First-principles data

With DFT (r2SCAN), we obtain for YRhZn in Pnma an unsigned quadrupole coupling constant (QCC) of Zn of 7.61 MHz and a max. NQR freq. (Zn) of 2.20 MHz.
With r2SCAN+rVV10, we obtain for ordered Cs0.25K0.25Na0.5I in P2/m an unsigned quadrupole coupling constant (QCC) of K of 1.26 MHz and a max. NQR freq. (K) of 0.640 MHz.
With r2SCAN+rVV10, we obtain for Ba5Sb3Cl in P63/mcm an unsigned quadrupole coupling constant (QCC) of Cl of 1.55 MHz and a max. NQR freq. (Cl) of 0.776 MHz.
With DFT (r2SCAN), we obtain for Sc2AsO2 in I4/mmm an unsigned quadrupole coupling constant (QCC) of Sc of 14.7 MHz, a max. NQR freq. (Sc) of 3.15 MHz, an electric field gradient V_zz at O of 1.38 ×10²¹ V/m², an O quadrupolar asymmetry parameter η_Q of 0.00, an unsigned quadrupole coupling constant (QCC) of O of 0.855 MHz and a max. NQR freq. (O) of 0.257 MHz.
Calculations on LiAsI4 in C2/c with r2SCAN+rVV10 yield an unsigned quadrupole coupling constant (QCC) of As of 49.3 MHz and a max. NQR freq. (As) of 25.5 MHz.
With DFT (r2SCAN), we obtain for MgScInS4 in Imma an unsigned quadrupole coupling constant (QCC) of Sc of 4.18 MHz, a max. NQR freq. (Sc) of 0.871 MHz, an electric field gradient V_zz at In of -3.38 ×10²¹ V/m², an In quadrupolar asymmetry parameter η_Q of 0.91, an unsigned quadrupole coupling constant (QCC) of In of 63.1 MHz and a max. NQR freq. (In) of 9.78 MHz.
With DFT (r2SCAN), we obtain for La6CoPd2 in P21/c an unsigned quadrupole coupling constant (QCC) of Pd of 119 MHz and a max. NQR freq. (Pd) of 32.4 MHz.
With DFT (r2SCAN), we obtain for NbPt2Cu in Pmmn an unsigned quadrupole coupling constant (QCC) of Cu of 11.6 MHz and a max. NQR freq. (Cu) of 6.05 MHz.
Calculations on ZnMnSnS4 in Imma with DFT (r2SCAN) yield an unsigned quadrupole coupling constant (QCC) of Mn of 10.0 MHz, a max. NQR freq. (Mn) of 2.83 MHz, an electric field gradient V_zz at Sn of -6.70 ×10²¹ V/m² and a Sn quadrupolar asymmetry parameter η_Q of 0.21.
With r2SCAN+rVV10, we obtain for CsScGeS3 in P21/m an unsigned quadrupole coupling constant (QCC) of Sc of 1.81 MHz, a max. NQR freq. (Sc) of 0.372 MHz, an electric field gradient V_zz at Ge of -9.99 ×10²¹ V/m², a Ge quadrupolar asymmetry parameter η_Q of 0.23, an unsigned quadrupole coupling constant (QCC) of Ge of 47.3 MHz and a max. NQR freq. (Ge) of 7.86 MHz.
With DFT (r2SCAN), we obtain for SrMg2S3 in P-3m1 an unsigned quadrupole coupling constant (QCC) of Mg of 1.08 MHz and a max. NQR freq. (Mg) of 0.325 MHz.
Calculations on Zr2Ni2AlBi in I-42d with DFT (r2SCAN) yield an unsigned quadrupole coupling constant (QCC) of Ni of 19.1 MHz, a max. NQR freq. (Ni) of 10.8 MHz, an electric field gradient V_zz at Al of -0.44 ×10²¹ V/m², an Al quadrupolar asymmetry parameter η_Q of 0.00, an unsigned quadrupole coupling constant (QCC) of Al of 1.57 MHz and a max. NQR freq. (Al) of 0.471 MHz.
Calculations on Ca2Ir4GaSi3 in P-4m2 with DFT (r2SCAN) yield an unsigned quadrupole coupling constant (QCC) of Ga of 7.78 MHz and a max. NQR freq. (Ga) of 3.89 MHz.
Calculations on CaLaNi6Pd2B2 in P6/mmm with DFT (r2SCAN) yield an unsigned quadrupole coupling constant (QCC) of B of 0.469 MHz and a max. NQR freq. (B) of 0.234 MHz.
With r2SCAN+U, we obtain for K3Sc2MoO6 in C2/m an unsigned quadrupole coupling constant (QCC) of Mo of 1.47 MHz and a max. NQR freq. (Mo) of 0.442 MHz.
With r2SCAN+rVV10, we obtain for NaCuTeSe3 in P21/m an unsigned quadrupole coupling constant (QCC) of Cu of 12.0 MHz, a max. NQR freq. (Cu) of 6.42 MHz, an electric field gradient V_zz at Te of -7.11 ×10²¹ V/m² and a Te quadrupolar asymmetry parameter η_Q of 0.47.
Calculations on ordered IrGa0.5Al0.5 in P4/mmm with DFT (r2SCAN) yield an unsigned quadrupole coupling constant (QCC) of Al of 0.835 MHz and a max. NQR freq. (Al) of 0.251 MHz.
With DFT (r2SCAN), we obtain for La2Rh4BiAs3 in P-4m2 an unsigned quadrupole coupling constant (QCC) of Bi of 550 MHz and a max. NQR freq. (Bi) of 91.7 MHz.
Calculations on Pd4CuAgAu2 in P4/mmm with DFT (r2SCAN) yield an unsigned quadrupole coupling constant (QCC) of Cu of 2.06 MHz, a max. NQR freq. (Cu) of 1.03 MHz, an electric field gradient V_zz at Ag of 0.49 ×10²¹ V/m² and an Ag quadrupolar asymmetry parameter η_Q of 0.00.
Calculations on SmHS in P-6m2 with DFT (r2SCAN) yield an unsigned quadrupole coupling constant (QCC) of S of 2.29 MHz and a max. NQR freq. (S) of 1.14 MHz.
With DFT (r2SCAN), we obtain for Sc6ReO12 in R-3 an unsigned quadrupole coupling constant (QCC) of Re of 1059 MHz and a max. NQR freq. (Re) of 318 MHz.